Computed values

When FeSi-type RuGe is calculated with revPBE, the mean atomic volume is 14.8 Å³ per atom. When Sr₂Ag₄InBi₃ (P-4m2) is calculated with HSE06 hybrid DFT, the computed E_gap with SO coupling is 0.00 eV. When C₅H₁₀BrN₃O (P-1) is calculated with r²SCAN+rVV10, the incompressibility is 14 GPa. When Rb₆Si₁₀O₂₃ (Amm2) is calculated with r2SCAN meta-GGA, the incompressibility is 40 GPa. We ran r2SCAN meta-GGA on V3MoRu2 (Cmmm) and found that its modulus of rigidity (G) is 118 GPa and its Young's modulus E is 309 GPa. When CuHg₂GaTe₄ (I-42m) is calculated with TASK, the harmonic mean of the directional hole effective masses is 0.097 m₀. We ran r2SCAN meta-GGA on BaTiO₃(010) surface (C222₁) (terminated by 2 O over Ba₂Ti₂O₂) and found that its tensile surface stress τ averaged over in-plane directions is 0.4 N/m. When free holes in Ag₂TeF₆ (P4₂/mnm) is calculated with r²SCAN + spin-orbit coupling, the thermoelectric power (TEP) at 900 K with doping of 1e+18 per cubic centimetre is 771 μV K⁻¹, the thermoelectric power (TEP) at 900 K with doping of 1e+19 per cubic centimetre is 573 μV K⁻¹, the thermoelectric power (TEP) at 900 K with doping of 1e+20 per cubic centimetre is 374 μV K⁻¹ and the thermoelectric power (TEP) at 900 K with doping of 1e+21 per cubic centimetre is 173 μV K⁻¹. When YPd₃Au₃ (R-3) is calculated with r2SCAN meta-GGA, the optical reflectivity R at 450 nm is 49 %, the optical reflectivity R at 550 nm is 55 %, the optical reflectivity R at 633 nm is 56 % and the optical reflectivity R at 650 nm is 57 %. We ran r²SCAN+U on Sr₃FeScO₆ (R-3c) and found that its 1D u_rms(Sr) at 298 K is 0.074 Å, its 1D u_rms(Fe) at 298 K is 0.067 Å, its 1D u_rms(Sc) at 298 K is 0.066 Å and its 1D u_rms(O) at 298 K is 0.083 Å. When TiMn6Al6 (Imm2) is calculated with r2SCAN meta-GGA, the incompressibility is 96 GPa. When ordered In₀.₅Al₀.₅Se (Cm) is calculated with r²SCAN+rVV10 shifted to the HSE06 gap, the computed offset of the absorption onset above the band gap is 0.30 eV, the lowest photon energy with direct absorption coefficient α_dir ≥ 10 μm⁻¹ is 1.96 eV, the α_dir(589 nm) is 11 per μm and the ideal PCE at 0.5 μm absorber thickness (direct transitions only) is 24.5 %. We ran r2SCAN meta-GGA on Nd₂WO₆ (P2₁2₁2₁) and found that its F_vib(50 K) is 63 meV atom⁻¹, its F_vib(100 K) is 61 meV atom⁻¹, its F_vib(200 K) is 50 meV atom⁻¹, its F_vib(298 K) is 32 meV atom⁻¹, its F_vib(600 K) is -62 meV atom⁻¹ and its F_vib(1000 K) is -242 meV atom⁻¹. We ran r2SCAN meta-GGA on V3Ir5 (Amm2) and found that its electronic density of states near the Fermi level (within about 0.2 eV) is 0.743 states/eV per atom. When ordered LiHg₀.₂Cd₀.₈ (P4/mmm) is calculated with r2SCAN meta-GGA, the plasma frequency is 7.49 eV, the RMS Fermi velocity is 11.4 ×10⁵ m/s, the bulk resistivity × electron mean free path is 10.4 ×10⁻¹⁶ Ω m², the smallest principal plasma frequency is 7.41 eV, the maximum plasma frequency is 7.66 eV and the best-axis ρλ is 10.2 ×10⁻¹⁶ Ω m². When AmB₄O₇ (Pmn2₁) is calculated with r²SCAN shifted to the HSE06 gap, the long-wavelength refractive index is 1.84, the ε_∞ is 3.40, the refractive index at 589 nm is 1.87, the Δn (long-wavelength limit) is 0.007, the birefringence value (Δn) at λ = 589 nm is 0.008 and the ν_d is 37. We ran r2SCAN meta-GGA on DyIrGe (Pnma) and found that its formation energy from the elements is -1.03 eV/atom. We ran r²SCAN+rVV10 on MnTa₂Se₆ (C2/m) and found that its 3d orbital population per Mn atom (occupied states) is 5.3, its normalized first moment of the occupied Mn 3d projected density of states about E_F is -3.64 eV, its 5d orbital population per Ta atom (occupied states) is 3.8, its 4p orbital population per Se atom (occupied states) is 4.4 and its normalized first moment of the occupied Se 4p projected density of states about E_F is -3.47 eV. When Li₂MnCr₃O₈ (C2/m) is calculated with r²SCAN+U, the site-projected magnetic moment of Mn is 2.68 μB. We ran r2SCAN meta-GGA on ordered Hg₀.₇₅Cd₀.₂₅O(101) surface (I-42m) and found that its surface energy is 0.42 J m⁻². When Heusler Co2MnSi (Fm-3m) is calculated with revTPSS, the site-resolved spin magnetic moment of Co is 1.09 μB and the site-resolved spin magnetic moment of Mn is 2.87 μB. Experiment gives it an ordered moment of 0.75 μB (Heusler, for Co) and an ordered moment of 3.6 μB (L21, for Mn). When Ag₂SnSbS₄ (Pmn2₁) is calculated with r²SCAN+rVV10, the avg. Bader charge (Ag) is 0.49 e, the avg. Bader charge (Sn) is 1.23 e, the avg. Bader charge (Sb) is 1.23 e and the avg. Bader charge (S) is -0.86 e. We ran r²SCAN+U+rVV10 on TlMnNpBr6 (P-31c) and found that its computed smallest direct gap is 1.98 eV. We ran r²SCAN+rVV10 on Sr2BiGaS5 (Cmc21) (at 600 K) and found that its third-order anharmonic force in classically sampled thermal configurations as a percent of the harmonic force is 28, its four-phonon share of heat-carrying phonon scattering in per cent is 18 and its percentage of κ_lat carried by phonon coherences is 25.